DFT results

With r2SCAN meta-GGA, we obtain for tetragonal MgCdZn2S4 in I-42m (remark: signs depend on the cell's orientation) a clamped-ion electro-optic coefficient r63 of -1.27 pm/V and a clamped-ion electro-optic coefficient r41 of -1.27 pm/V.
Calculations on α-eucryptite (LiAlSiO4) in R3 with r2SCAN meta-GGA (remark: signs depend on the cell's orientation) yield a clamped-ion electro-optic coefficient r33 of 0.01 pm/V, a clamped-ion electro-optic coefficient r22 of -0.01 pm/V, a clamped-ion electro-optic coefficient r51 of 0.00 pm/V, a clamped-ion electro-optic coefficient r11 of 0.00 pm/V, a clamped-ion electro-optic coefficient r13 of 0.00 pm/V and a clamped-ion electro-optic coefficient r41 of 0.00 pm/V.
Calculations on wurtzite AlSb in P63mc with r2SCAN and r2SCAN+rVV10 (remark: signs depend on the cell's orientation) yield a clamped-ion electro-optic coefficient r33 of -2.74 pm/V, a clamped-ion electro-optic coefficient r13 of 0.93 pm/V and a clamped-ion electro-optic coefficient r51 of 0.89 pm/V.
With r2SCAN meta-GGA, we obtain for monoclinic Cu2CdSiSe2S2 in C2 (remark: signs depend on the cell's orientation) a clamped-ion electro-optic coefficient r32 of 0.99 pm/V, a clamped-ion electro-optic coefficient r43 of 1.01 pm/V, a clamped-ion electro-optic coefficient r12 of -0.59 pm/V, a clamped-ion electro-optic coefficient r63 of 0.62 pm/V, a clamped-ion electro-optic coefficient r52 of 0.61 pm/V and a clamped-ion electro-optic coefficient r61 of -0.58 pm/V.
Calculations on orthorhombic BN in Fmm2 with r2SCAN and r2SCAN+rVV10 (remark: signs depend on the cell's orientation) yield a clamped-ion electro-optic coefficient r33 of -2.90 pm/V, a clamped-ion electro-optic coefficient r13 of 2.89 pm/V, a clamped-ion electro-optic coefficient r51 of 2.87 pm/V, a clamped-ion electro-optic coefficient r23 of 1.02 pm/V and a clamped-ion electro-optic coefficient r42 of 0.59 pm/V.
Calculations on orthorhombic Ba4In6O13 in Iba2 with r2SCAN meta-GGA (remark: signs depend on the cell's orientation) yield a clamped-ion electro-optic coefficient r23 of 0.40 pm/V, a clamped-ion electro-optic coefficient r42 of 0.42 pm/V, a clamped-ion electro-optic coefficient r33 of 0.69 pm/V, a clamped-ion electro-optic coefficient r51 of 0.06 pm/V and a clamped-ion electro-optic coefficient r13 of 0.06 pm/V.
With r2SCAN meta-GGA, we obtain for monoclinic ZnTiAs2O6 in Cm (remark: signs depend on the cell's orientation) a clamped-ion electro-optic coefficient r33 of -2.68 pm/V, a clamped-ion electro-optic coefficient r11 of 1.00 pm/V, a clamped-ion electro-optic coefficient r62 of -1.16 pm/V, a clamped-ion electro-optic coefficient r21 of -1.09 pm/V, a clamped-ion electro-optic coefficient r51 of -0.38 pm/V and a clamped-ion electro-optic coefficient r13 of -0.30 pm/V.
With r2SCAN meta-GGA, we obtain for iodosodalite (Na4Al3Si3O12I) (remark: signs depend on the cell's orientation) a clamped-ion electro-optic coefficient r41 of -0.28 pm/V.
Calculations on orthorhombic Sr2ScAlS5 in Cmc2_1 with r2SCAN meta-GGA (remark: signs depend on the cell's orientation) yield a clamped-ion electro-optic coefficient r42 of -0.59 pm/V, a clamped-ion electro-optic coefficient r23 of -0.57 pm/V, a clamped-ion electro-optic coefficient r13 of 0.48 pm/V, a clamped-ion electro-optic coefficient r51 of 0.52 pm/V and a clamped-ion electro-optic coefficient r33 of -0.28 pm/V.
Calculations on orthorhombic Ca2ZnAs2 in Cmc2_1 with r2SCAN meta-GGA (remark: signs depend on the cell's orientation) yield a clamped-ion electro-optic coefficient r33 of 1.44 pm/V, a clamped-ion electro-optic coefficient r23 of 0.23 pm/V, a clamped-ion electro-optic coefficient r51 of -0.17 pm/V, a clamped-ion electro-optic coefficient r13 of -0.16 pm/V and a clamped-ion electro-optic coefficient r42 of 0.23 pm/V.
Calculations on hexagonal CdTe in P6_422 with r2SCAN and r2SCAN+rVV10 (remark: signs depend on the cell's orientation) yield a clamped-ion electro-optic coefficient r41 of 0.00 pm/V.
Calculations on rhombohedral BSeF in R3m with r2SCAN and r2SCAN+rVV10 (remark: signs depend on the cell's orientation) yield a clamped-ion electro-optic coefficient r51 of 0.69 pm/V, a clamped-ion electro-optic coefficient r33 of 1.56 pm/V, a clamped-ion electro-optic coefficient r22 of 0.00 pm/V and a clamped-ion electro-optic coefficient r13 of 0.33 pm/V.
Calculations on cubic SiAs4Se8 in F-43m with r2SCAN and r2SCAN+rVV10 (remark: signs depend on the cell's orientation) yield a clamped-ion electro-optic coefficient r41 of 0.57 pm/V.
Calculations on tetragonal Tl2HgSnSe4 in I-42m with r2SCAN and r2SCAN+rVV10 (remark: signs depend on the cell's orientation) yield a clamped-ion electro-optic coefficient r63 of 1.07 pm/V and a clamped-ion electro-optic coefficient r41 of 0.92 pm/V.
With r2SCAN meta-GGA, we obtain for orthorhombic HgBeS2 in Pna2_1 (remark: signs depend on the cell's orientation) a clamped-ion electro-optic coefficient r33 of 3.40 pm/V, a clamped-ion electro-optic coefficient r23 of -1.56 pm/V, a clamped-ion electro-optic coefficient r42 of -1.57 pm/V, a clamped-ion electro-optic coefficient r51 of -0.87 pm/V and a clamped-ion electro-optic coefficient r13 of -0.95 pm/V.
With r2SCAN and r2SCAN+rVV10, we obtain for hexagonal W3MoSe8 in P-6m2 (remark: signs depend on the cell's orientation) a clamped-ion electro-optic coefficient r22 of -0.11 pm/V.